First-principles data

r2SCAN+rVV10 run on Sc2ZrAs2Se2 (space group P2/c) finished: total magnetization = 0.00 μB per formula unit
BLYP run on NbFeCoSi (space group F-43m) (remark: another spin order may be lower) finished: total spin moment = 1.95 μB per formula unit
DFT (r2SCAN) run on Ti2Si3O10 (space group Fdd2) finished: total spin moment = 0.00 μB/formula unit
r2SCAN+rVV10 run on CoAsTe (space group P213) finished: total magnetic moment = 0.00 μB/formula unit
PBEsol+SOC run on copper(II) orthovanadate (Cu3V2O8) (space group P-1) (remark: other calculations of this phase find no net moment) finished: magnetic moment per formula unit = 2.86 μB
DFT (r2SCAN) run on LaMnFeGe2 (space group I-4m2) finished: magnetic moment per formula unit = 0.00 μB
DFT (r2SCAN) run on BaPbO2 (space group P3121) finished: total spin moment per formula unit = 0.00 μB
DFT (r2SCAN) run on Sc2Co12B7 (space group P-6) finished: total magnetization per formula unit = 0.00 μB
DFT (r2SCAN) run on NaBa2CuO4 (space group P4/mmm) finished: total magnetic moment = 0.00 μB per formula unit
DFT (r2SCAN) run on KCaRhH6 (space group F-43m) finished: total magnetic moment = 0.00 μB per formula unit
DFT (r2SCAN) run on lithium tetrafluoroborate (LiBF4) (space group C2221) finished: net magnetic moment = 0.00 μB per formula unit
hybrid DFT (HSE06) run on Al4TiO8 (space group C2/m) finished: magnetic moment = 0.00 μB per formula unit